Simulation summary

Calculations on TaNb$_{12}$Pt$_{3}$ (space group Pmmm) with DFT (r2SCAN) yield an unscreened plasma energy of the conduction electrons of 2.59 eV, a smallest principal value of unscreened ħω_p of 2.18 eV, a lowest bulk plasmon energy of 21.04 eV, a plasmonic figure of merit −ε′/ε″ at 633 nm of 0.18, a solar absorptance of an opaque sample of 33 % and a T$_{vis}$ of a 10 nm film of 13 %.